SnPb4S2Se3 (Imm2) by DFT (r2SCAN) -> volume of the conventional unit cell (20 atoms) 559.0 Å³
corundum-type In2O3 by PET-MAD-S 1.6 (machine-learned potential) -> unit-cell volume (hexagonal axes) 382.1 Å³, number of formula units Z 6, volume per atom 12.74 Å³